Simulation summary

Y₆Sb₂AsTe₃ (C2/m), antimony-121 Mössbauer spectra by r2SCAN+rVV10 → Sb Mössbauer shift δ (w.r.t. InSb) 1.70 mm/s, Mössbauer quadrupole coupling of antimony -0.71 mm/s, electric field gradient (EFG) Vzz at antimony nuclei 1.62 ×10²¹ V/m², ηQ(Sb) 0.80
MnY₆Sb₂ (P6̄2m), antimony-121 Mössbauer spectra by r2SCAN+rVV10 → Sb Mössbauer shift δ (w.r.t. InSb) 1.78 mm/s, ηQ(Sb) 0.00
iron triantimonide (FeSb₃) (Im3̄), antimony-121 Mössbauer spectra by r2SCAN → Sb Mössbauer shift δ (w.r.t. InSb) -0.73 mm/s, Mössbauer quadrupole coupling of antimony 8.15 mm/s, electric field gradient (EFG) Vzz at antimony nuclei -18.6 ×10²¹ V/m², ηQ(Sb) 0.66
LaSbS3 (Pnma), 121Sb Mössbauer spectrum by r2SCAN → Sb Mössbauer shift δ (w.r.t. InSb) -6.21 mm/s, Mössbauer quadrupole coupling of antimony 10.85 mm/s, electric field gradient (EFG) Vzz at antimony nuclei -24.7 ×10²¹ V/m², ηQ(Sb) 0.11
AlSr₄Sb₄ (P4₂/nmc), antimony-121 Mössbauer spectra by r2SCAN+rVV10 → Sb Mössbauer shift δ (w.r.t. InSb) 0.94 mm/s, Mössbauer quadrupole coupling of antimony -6.10 mm/s, electric field gradient (EFG) Vzz at antimony nuclei 13.9 ×10²¹ V/m², ηQ(Sb) 0.34